DFT results

Q: What does WC give for Nb5Pt (space group C2/m)?
A: The cell volume (Z = 2) is 206.8 Å³ and the volume per atom is 17.23 Å³.

Task: estimate the r²SCANh result for Ni6Mo2Sb2O17 (space group R32, #155).
Answer: cell volume (hexagonal axes) 955.0 Å³ and number of formula units Z 3

Task: estimate the r²SCAN result for alpha-PbO2-type SnO2 (space group Pbcn).
Answer: cell volume (12 atoms) 142.3 Å³

Q: What does r²SCAN give for Lu2Zn17 (space group P6_3/mmc, #194)?
A: The cell volume is 575.7 Å³ and the number of formula units Z is 2.

Q: What does r²SCAN give for Pr3Pt3Sb4 (space group I-43d, #220)?
A: The cell volume is 997.2 Å³ and the number of atoms in the cell is 40.

Task: estimate the r²SCAN+U result for Ba2CaFeV2F14 (space group C2/c, #15).
Answer: cell volume 1101 Å³ and number of atoms in the cell 80

Q: What does LDA give for KAgSe (space group P4/nmm, #129)?
A: The cell volume (Z = 2) is 142.4 Å³.

Q: What does r²SCAN give for Co2BeGe2 (space group I4/mmm, #139)?
A: The cell volume is 118.6 Å³ and the number of atoms in the cell is 10.

Q: What does r²SCAN+rVV10 give for HgTe2O2F10 (space group C2/c, #15)?
A: The cell volume (Z = 4) is 889.2 Å³ and the volume per atom is 14.82 Å³.

Task: estimate the HSE12s result for PdF3 (space group R-3c) (remark: doubtful: it relaxed to a cell whose proportions differ from the given one's by over 8%).
Answer: cell volume (hexagonal axes, Z = 6) 363.0 Å³ and volume per atom 15.12 Å³

Task: estimate the r²SCAN result for kesterite Ag2ZnSnTe4.
Answer: cell volume 515.0 Å³ and number of formula units Z 2

Q: What does r²SCAN+D3(BJ) give for W2S2TeSe (space group Imm2)?
A: The cell volume is 490.7 Å³ and the number of atoms in the cell is 24.